First-principles data

* C₁₁H₁₀N₂O₂S₂ (P1̄): r2SCAN+rVV10 shifted to the HSE06 gap direct optical absorption onset E_onset at 1 μm⁻¹ 3.37 eV, theoretical absorption onset relative to the band gap 0.11 eV, direct optical absorption onset E_onset at 10 μm⁻¹ 3.45 eV, direct absorption coefficient at 589 nm 0.00 per μm, ideal PCE at 0.5 μm absorber thickness (direct transitions only) 1.8 %
* Ge₉C (R3m), [0001] axis strained uniaxially by -0.8%: LDA mean density of states in a window of roughly ±0.2 eV centred on EF 0.074 states/eV per atom
* RhZn₅ (Immm): r2SCAN 400–700 nm absorption cross section per volume of a sphere in water in the small-particle limit 11 μm²/μm³, 700–1350 nm absorption cross section per volume of a sphere in water in the small-particle limit 6.6 μm²/μm³
* manganese ferrite (R3̄m): r2SCAN+U+rVV10 maximum atomic magnetic moment μ_max 4.09 μ_B, saturation magnetisation μ_0M_s 0.00 T, lowest energy among non-FM spin configurations, referenced to FM -216.6 meV per magnetic atom; vs experiment: MnFe2O4 (spinel, Fd-3m): ordered moment 4.6 μB (for Mn, 4.2 K, tetrahedral A-site average, about 81% Mn, rest Fe, neutron diffraction), saturation magnetisation 0.513 T
* C14H15FO3S (P-1): HSE06 theoretical Eg (direct) 4.40 eV, theoretical Eg^SOC 4.36 eV
* non-crystalline Si₀.₈₅N₀.₁₅:H (20 at.% H, mass density 2.154 g cm⁻³): r2SCAN+rVV10 (remark: a learned potential made the glass) Cahill-Pohl minimum thermal conductivity at 300 K 1.1 W/(m K), Cahill-Pohl minimum thermal conductivity at high temperature 1.4 W/(m K), longitudinal wave velocity 7.15 km s⁻¹, vT 4.18 km s⁻¹
* Sc3SiC3 (Cmcm): r2SCAN real part of the dielectric function at 633 nm 7.1, ε2 at 633 nm 9.7
* Cu₂ZrTeSeS (C2/m): r2SCAN+SOC (remark: The undoped crystal's own electrons and holes change the coefficient by 10 μV/K or more up to 10¹⁹ per cm³ at 600 K and up to 10¹⁹ at 900 K, and the second set's often at heavier doping and lower temperature too. Those values hang on the gap, and on giving electrons and holes the same relaxation time. r2SCAN usually makes a gap too narrow. HSE06 gives these bands a gap of 0.70 eV) thermopower S at 300 K (undoped, direction of third-highest electrical conductivity) -362 uV/K, thermopower S at 600 K (undoped, direction of third-highest electrical conductivity) -281 uV/K, thermopower S at 900 K (undoped, direction of third-highest electrical conductivity) -227 uV/K
* NpCo₂ (R3m), recoil-free γ-ray resonance absorption by neptunium-237: r2SCAN mean isomer shift δ with respect to NpAl₂ -22 mm/s
* La₅AgTe₈ (I4̄): r2SCAN+rVV10 average volume of silver atoms by Bader partitioning 22.4 Å^3, average volume of lanthanum atoms by Bader partitioning 22.9 Å^3, average volume of tellurium atoms by Bader partitioning 38.6 Å^3
* Zr₃NbC₄ (Cmmm), neutral hydrogen at an interstitial site, 32-atom simulation cell: r2SCAN greatest distance moved by any host atom 0.089 Å
* 1T-HfSe2 (P-3m1), +1% uniaxial strain along [0001]: rev-vdW-DF2 V/N 25 Å3/atom
* SnGe3SSe3 (I4mm): r2SCAN theoretical lowest direct bandgap 0.581 eV
* Sb(SH)S (Pnma): r2SCAN+rVV10 average volume of antimony atoms by Bader partitioning 21.7 Å^3, average volume of hydrogen atoms by Bader partitioning 6.3 Å^3, average volume of sulfur atoms by Bader partitioning 26.4 Å^3
* lanthanum tungsten nitride (P2₁/m): PBEsol min. optical phonon freq. at Γ (imag. as negative) 57.16 cm⁻¹, direction-averaged optical dielectric constant 7.386, orientationally averaged refractive index in the long-wavelength limit 2.718
* Ti₆MnP₂ (P6̄2m): r2SCAN heat of formation -0.7 eV/atom
* Zn₃TeSe₂ (Cc): r2SCAN and r2SCAN+rVV10 maximum Pockels coefficient r_max 3.13 pm/V, maximum electro-optic figure of merit n³r 57.3 pm/V, maximum n³r/ε with ε along the applied field 5.83 pm/V
* C₁₂H₁₀Br₂CdN₄S₄ (P2₁2₁2): r2SCAN+rVV10 energy separation ΔE to the next valence band 0.00 eV
* Fm-3m Pd(111) on R-3c IrF3(01-12): r2SCAN+rVV10 (remark: this method failed a lab check: work of separation) W_sep 1.37 J/m^2
* TiNb₅ (C2/m): PET-MAD-S 1.6 (machine-learned potential) min. optical phonon freq. at Γ (imag. as negative) 110.7 cm⁻¹
* Ag₃P₁₁ (Cm), neutral phosphorus vacancy, 2a position, fractional coordinates 0.81, 0, 0.04, phosphorus-rich environment: r2SCAN unrelaxed E_form 1.90 eV, change in total magnetic moment 1 μ_B
* RbPuSeS (R3m): r2SCAN+rVV10 saturation magnetisation μ_0M_s 0.48 T
* CsCoScSe₃ (Cmcm): r2SCAN+rVV10 shifted to the HSE06 gap theoretical absorption onset relative to the band gap 0.01 eV, direct optical absorption onset E_onset at 10 μm⁻¹ 2.44 eV, direct absorption coefficient at 589 nm 0.00 per μm, ideal PCE at 0.5 μm absorber thickness (direct transitions only) 20.1 %
* ordered AlAs₀.₂₅Sb₀.₇₅ (P4̄m2), [100] axis strained uniaxially by +1%: RS-DDH theoretical energy band gap 1.4 eV